{"compound": "intermetallic MnFeIr₆", "space_group": "P4/mmm", "method": "r2SCAN + spin-orbit coupling", "MAE/V [MJ/m³]": -15.1, "magnetic anisotropy energy (MAE) [meV per magnetic atom]": -5.2, "magnetic polarization J (spin only) [T]": 0.09}
{"compound": "molybdenum chromium boride Mo₃CrB₄", "space_group": "Amm2", "method": "r2SCAN + spin-orbit coupling", "MAE/V [MJ/m³]": 0.027, "magnetic anisotropy energy (MAE) [meV per magnetic atom]": 0.013, "magnetic polarization J (spin only) [T]": 0.25}